DFT results

We ran PBEsol+DMFT on the (001) AgNi4S8 surface (F-43m) (t_film = 4.8 Å) and found that its linear specific heat coefficient γ is 19.07 mJ/(mol K²).
We ran DFT (r2SCAN) on La12GeSi6 (Im-3) and found that its convex hull distance ΔE_hull is 88 meV/atom, its E_coh per atom is 4.76 eV/atom, its DOS at the Fermi level is 0.65 per eV per atom, its unrenormalized Sommerfeld coefficient γ_0 is 28.9 mJ/(mol K²) and its ρ is 5.56 g/cm3.
When Ni2PdSn4 (R-3m) is calculated with DFT (r2SCAN), the convex hull distance ΔE_hull is 2 meV/atom, the E_coh per atom is 4.04 eV/atom, the DOS at the Fermi level is 0.31 per eV per atom, the unrenormalized Sommerfeld coefficient γ_0 is 5.18 mJ/(mol K²), the ρ is 8.69 g/cm3 and the formation enthalpy with spin-orbit coupling is -0.258 eV/atom.
We ran DFT (r2SCAN) on ZnRu4Nb3 (P4/mmm) and found that its convex hull distance ΔE_hull is 13 meV/atom, its E_coh per atom is 6.09 eV/atom, its DOS at the Fermi level is 0.40 per eV per atom, its unrenormalized Sommerfeld coefficient γ_0 is 7.60 mJ/(mol K²) and its ρ is 10.27 g/cm3.
When Rb2Cu2Cl5 (Ima2) is calculated with r²SCAN+rVV10, the convex hull distance ΔE_hull is 10 meV/atom, the E_coh per atom is 3.29 eV/atom, the DOS at the Fermi level is 0.33 per eV per atom, the unrenormalized Sommerfeld coefficient γ_0 is 7.11 mJ/(mol K²) and the ρ is 3.38 g/cm3.
When Al8Mn4Eu (I4/mmm) is calculated with DFT (r2SCAN), the convex hull distance ΔE_hull is 12 meV/atom, the E_coh per atom is 3.69 eV/atom, the DOS at the Fermi level is 0.50 per eV per atom, the unrenormalized Sommerfeld coefficient γ_0 is 15.3 mJ/(mol K²) and the ρ is 4.70 g/cm3.
We ran DFT (r2SCAN) on ordered Cd0.25Zn0.75O (P3m1) and found that its vibrational entropy S_vib at T = 50 K is 5.4 J/(mol K), its vibrational entropy S_vib at T = 100 K is 15.2 J/(mol K), its vibrational entropy S_vib at T = 200 K is 33.6 J/(mol K), its vibrational entropy S_vib at T = 298 K is 48.4 J/(mol K), its vibrational entropy S_vib at T = 600 K is 79.6 J/(mol K) and its vibrational entropy S_vib at T = 1000 K is 104.2 J/(mol K).
We ran PET-MAD, harmonic, on a structure that the potential relaxed and DFT didn't on GaYO2 (R-3m) and found that its upper-to-lower edge frequency ratio of the lowest phonon band gap (machine-learning potential, 1 if no gap) is 1.26, its zero-point vibrational energy (ZPVE) from a machine-learning interatomic potential is 54.5 meV/atom and its MLIP vibrational entropy S_vib at 298 K is 96.4 J/(mol K).